DFT results

crystal  space group  method  remark  result
Tl3OBr  P6_3/mmc, no. 194  r²SCAN+rVV10  -  hole mass in the heaviest direction 0.88 mₑ; holes' distance to the next band at their edge 0.51 eV; electrons' least distance to the next band, among the states near their edge 0.31 eV; holes' least distance to the next band, among the states near their edge 0.42 eV; distance from the electrons' edge to the other spin's 0.00 eV; distance from the holes' edge to the other spin's 0.00 eV
double perovskite Cs2NaBiBr6  -  r²SCAN+rVV10  -  hole mass in the heaviest direction 2.35 mₑ; holes' distance to the next band at their edge 0.55 eV; electrons' least distance to the next band, among the states near their edge 0.91 eV; holes' least distance to the next band, among the states near their edge 0.21 eV; greatest mass of either carrier in any direction 2.35 mₑ; greater of the two carriers' density-of-states masses 7.51 mₑ
sodium metathioantimonite  R-3m, no. 166  r²SCAN+rVV10  -  hole mass in the heaviest direction 2.03 mₑ; holes' distance to the next band at their edge 1.57 eV; electrons' least distance to the next band, among the states near their edge 1.14 eV; holes' least distance to the next band, among the states near their edge 1.36 eV; greatest mass of either carrier in any direction 3.09 mₑ
MoAsTe2  P-3m1, no. 164  r2SCAN  or more  hole mass in the heaviest direction 50 mₑ
LiHg2GaS4  I-42m  r2SCAN  -  hole mass in the heaviest direction 0.94 mₑ; holes' distance to the next band at their edge 0.00 eV; electrons' least distance to the next band, among the states near their edge 2.68 eV; holes' least distance to the next band, among the states near their edge 0.00 eV; distance from the electrons' edge to the other spin's 0.00 eV; distance from the holes' edge to the other spin's 0.00 eV
Pb2SeI2  R-3m  r²SCAN+rVV10  -  hole mass in the heaviest direction 0.719 mₑ; holes' distance to the next band at their edge 1.09 eV; limited density-of-states mass of the electrons 0.34 mₑ
HgZnI4  P-4m2, no. 115  r2SCAN  -  hole mass in the heaviest direction 2.08 mₑ; holes' distance to the next band at their edge 0.00 eV; electrons' least distance to the next band, among the states near their edge 1.20 eV; holes' least distance to the next band, among the states near their edge 0.00 eV; distance from the electrons' edge to the other spin's 0.00 eV; distance from the holes' edge to the other spin's 0.00 eV
rhombohedral K2Sn2O3  -  r2SCAN  -  hole mass in the heaviest direction 0.42 mₑ; holes' distance to the next band at their edge 2.27 eV; electrons' least distance to the next band, among the states near their edge 0.00 eV; holes' least distance to the next band, among the states near their edge 2.17 eV; mean mass of the heavier carrier 0.48 mₑ